Within DFT (r2SCAN), SrCuRuO6 [C2] is found to have a shear modulus of 30.9 GPa, a Young's modulus of 82.7 GPa, a Poisson ratio of 0.34, a density of 4.81 g/cm³, a hydrostatic bulk modulus of 81.8 GPa and a universal anisotropy index of 1.1.

VCoNi [No. 63] was studied in DFT (r2SCAN), where its nearest neighbours (V–Ni) equals 2.40 Å and its nearest neighbours (V–Co) equals 2.47 Å.

Within HSE12, a 2D sheet of MgTe [No. 166] (2 layers thick) is found to have a surface electron affinity of 2.85 eV.

Within r2SCAN+rVV10, La₆RuBr₁₀ [No. 2] is found to have a mean Bader basin volume (La) of 24.0 Å³, a mean Bader basin volume (Ru) of 36.2 Å³ and a mean Bader basin volume (Br) of 37.5 Å³.

KAg₂NbSe₄ [No. 40] was studied in r2SCAN+rVV10, where its computed least direct gap equals 1.60 eV.

Within DFT (r2SCAN), DyIrSi [No. 62] is found to have a states at the Fermi level of 0.34 per eV per atom.

Na₂LiTaS₄ [No. 111] ([100] axis strained by +2%, remaining dimensions unchanged) was studied in PET-OMat-S+D3(BJ) (machine-learned potential), where its energy relative to the unstrained cell equals 1.169 meV/atom and its uniaxial stress, positive in tension equals 0.531 GPa.

Cs₂CrS₄ [No. 62] was studied in r2SCAN+rVV10, where its mean Bader basin volume (Cs) equals 36.1 Å³, its mean Bader basin volume (Cr) equals 9.6 Å³ and its mean Bader basin volume (S) equals 33.3 Å³.

Within DFT (r2SCAN), PaNi₂H₆ [No. 191] is found to have a mean interband ε2 from 800 to 2500 nm of 16.

Within DFT (r2SCAN), La₁₂MgNi₆ [No. 204] is found to have a field gradient Vzz (La) of -6.61 ×10²¹ V/m², a field gradient's asymmetry (La) of 0.26, a quadrupole coupling size (La) of 32.9 MHz, a highest NQR line (La) of 7.01 MHz, a field gradient Vzz (Mg) of 0.00 ×10²¹ V/m² and a field gradient Vzz (Ni) of 6.71 ×10²¹ V/m².

Within r2SCAN+DMFT at 600 K with a fixed double counting, Sc₃Nb₄FeC₈ [No. 166] (double counting: fixed, bands: r2scan, kelvin: 600) is found to have a magnetic ions' share of the states at the poorer edge of the gap by DMFT, taken as 0 if there is no gap or a wide band sets it of 0.00 %.

Mg₅Ni₉P₇ [No. 174] was studied in DFT (r2SCAN), where its interband ε2 (3 eV) equals 12 and its interband ε2 (5 eV) equals 7.9.